Computed values

| crystal | space group | functional | volume-normalised absorption cross-section of a small spherical particle in water over 400–700 nm [μm²/μm³] | volume-normalised absorption cross-section of a small spherical particle in water over 700–1350 nm [μm²/μm³] |
|---|---|---|---|---|
| Ca-Mg-Ga-Al compound Ca2MgGa3Al4 | #115 | r²SCAN | 9.0 | 4.9 |
| Ca-Sc-Ga-Al compound CaScGa2Al2 | #164 | r²SCAN | 16 | 5.5 |
| Ho-Tl compound HoTl | #221 | r²SCAN | 15 | 4.2 |
| Ca5Cd3 | P4/mmm | r²SCAN | 49 | 4.2 |
| Cr-Ir-Al compound CrIrAl5 | #123 | r²SCAN | 16 | 5.6 |
| Zr-Nb-Pt compound Zr2NbPt | #40 | r²SCAN | 13 | 2.8 |
| Zr3Rh4Si4 (zirconium rhodium silicide) | #71 | r²SCAN | 13 | 4.7 |
| Ca-Ga-Sn compound Ca2GaSn2 | #127 | r²SCAN | 14 | 6.7 |
| Ta2AlB6 | P6/mmm | r²SCAN | 14 | 5.1 |
| D022 Ga3Hf | #139 | r²SCAN | 6.5 | 5.1 |
| MnCr2IrO8 (manganese chromium iridium oxide) | #65 | r²SCAN+U | 14 | 7.0 |
| Cr-Al compound CrAl | #129 | r²SCAN | 7.8 | 2.2 |
| W-Ru-Ir compound W2Ru5Ir | #139 | r²SCAN | 7.2 | 2.6 |
| LuNiPb | P-62m | r²SCAN | 12 | 3.1 |
| Sr2Pt3ZnAs4 (strontium platinum zinc arsenide) | #115 | r²SCAN | 21 | 7.0 |
| Ti-Rh-Ir-Ga compound Ti3Rh2IrGa3 | #189 | r²SCAN | 9.2 | 3.7 |